DFT results

Ta₅Co₄Mo (space group P4/mmm, no. 123) by HSE06 hybrid DFT -> density of states within about 0.2 eV of the Fermi energy 0.735 states/eV per atom